Calculated properties

Task: estimate the r²SCAN result for AgZn2Zr3 [P4/mmm, no. 123] (+1.6% (001) biaxial strain) (remark: without LO-TO splitting).
Answer: highest phonon wavenumber at q = 0 (without LO–TO splitting) 181 cm^-1

Q: What does SevenNet-l3i5 (machine-learned potential) give for VRh2Ni [P4/mmm]?
A: The Hill shear modulus is 93.25 GPa, the Young's modulus (Voigt–Reuss–Hill average) is 245.8 GPa, the C11 is 320.8 GPa, the C12 is 153.8 GPa, the C13 is 194.3 GPa and the C33 is 295.9 GPa.

Task: estimate the r²SCAN result for BaBeCa7Mn15P16 [Cm, no. 8].
Answer: site magnetic moment (max.) 3.92 μB, μ_0M 0.00 T and energy gain of the FM state over the most stable alternative spin configuration -385 meV per magnetic atom

Q: What does r²SCAN give for SrRhPtSi2 [I-4m2]?
A: The volume-normalized absorption cross section of a small nanosphere in water (400–700 nm) is 21 μm²/μm³ and the volume-normalized absorption cross section of a small nanosphere in water (700–1350 nm) is 6.8 μm²/μm³.

Q: What does r²SCAN give for Ca2MgZn [P4/mmm]?
A: The λ_dip (reflectance) is 570 nm and the reflectivity at the bottom of the spectral dip is 57 %.

Task: estimate the r2SCAN + SOC result for holes in SnTe [Pnma] (remark: The undoped crystal's own electrons and holes change the coefficient by 10 μV/K or more up to 10¹⁸ per cm³ at 300 K, up to 10¹⁹ at 600 K and up to 10²⁰ at 900 K, and the second set's often at heavier doping and lower temperature too. Those values, of which some even have their sign reversed, hang on the gap, and on giving electrons and holes the same relaxation time. r2SCAN usually makes a gap too narrow. HSE06 gives these bands a gap of 0.37 eV).
Answer: Seebeck coefficient (1e+18 cm⁻³ doping, 900 K) -75 μV/K, Seebeck coefficient (1e+20 cm⁻³ doping, 900 K) 159 μV/K and Seebeck coefficient (1e+21 cm⁻³ doping, 900 K) 72 μV/K

Task: estimate the r2SCAN+rVV10 result for As4Cl2O5 [P21/c, no. 14].
Answer: atomic volume 18.2 A^3/atom

Task: estimate the r2SCAN+rVV10 result for Ge2H6Zn [P21/c, no. 14].
Answer: Ge-site bond length averaged over the 3 nearest neighbours 1.542 Å